DFT results

## TiVSn4 in No. 140
r²SCAN results
mean sphere-integrated spin moment per V atom: 1.84 μB

## CrSnIrO6 in No. 102
r²SCAN results
mean sphere-integrated spin moment per Cr atom: 2.23 μB